First-principles data

Calculations on R-3m SrCN2(01-12) on I4mm Pb2ZrTiO6(100) [perovskite (110)], fit 2 with r2SCAN+rVV10 with HSE06 band edges yield a hole barrier from SrCN₂ into Pb₂ZrTiO₆ of 0.109 eV.

Calculations on UP2S6 [P42/m] with r2SCAN+rVV10 yield an average Bader charge of U of 2.15 e, an average Bader charge of P of 1.34 e and an average Bader charge of S of -0.80 e.